First-principles data

## CuPt-ordered Ga2PAs
PET-MAD-S 1.6 (machine-learned potential) results
volume of the unit cell (hexagonal axes): 259.6 Å³
number of formula units Z: 3
volume per atom: 21.63 Å³

## CsSnI2Br perovskite in P4/mmm
DFT-PBEsol results
volume of the conventional unit cell: 219.3 Å³
number of atoms in the cell: 5

## HfCoSi in Pnma
DFT-r2SCAN results
volume of the conventional unit cell: 170.6 Å³
number of atoms in the cell: 12
volume per atom: 14.21 Å³

## La2TcO5 in I4/m
DFT-r2SCAN results
conventional cell volume: 477.4 Å³
number of atoms in the cell: 32

## Hg4Se2STe in Amm2
DFT-PBEsol results
unit cell volume (16 atoms): 469.0 Å³

## Y10Ge3Bi3 in P-62m
r²SCAN+rVV10 results
cell volume V: 429.1 Å³
number of atoms in the cell: 16
volume per atom: 26.82 Å³

## MgZnO2 in Cmmm
PET-OMAD-S (machine-learned potential) results
conventional cell volume: 198.2 Å³
number of formula units Z: 4

## InGa5AlAs7 in R3m
PET-OMat-S (machine-learned potential) results
volume of the unit cell (hexagonal axes): 1033 Å³
number of formula units Z: 3

## FeRh5Ga4 in P4/mmm
r²SCAN+rVV10 results
cell volume V (10 atoms): 133.5 Å³

## Cd2Zn6SeS5Te2 in Cm
DFT-PBEsol results
volume of the unit cell: 736.9 Å³
number of formula units Z: 2
volume per atom: 23.03 Å³

## Mg2Ag3Zn4 in C2/m
DFT-r2SCAN results
cell volume V (18 atoms): 290.2 Å³

## La2CoSn in R3m
r²SCAN+rVV10 results
cell volume V (hexagonal axes, 12 atoms): 296.9 Å³

## B4SbAs3 in P-43m
GFN1-xTB (tight binding) results
unit-cell volume (Z = 1): 110.7 Å³
volume per atom: 13.83 Å³

## Mo2Ga3 in P4/m
DFT-PBE results
unit cell volume: 155.1 Å³
number of formula units Z: 2

## LiAlF4 in P21/c
r²SCAN+rVV10 results
volume of the unit cell: 114.2 Å³
number of atoms in the cell: 12

## CuZn2P2O8 in P-1
r²SCAN+D3(BJ) results
volume of the unit cell (13 atoms): 141.6 Å³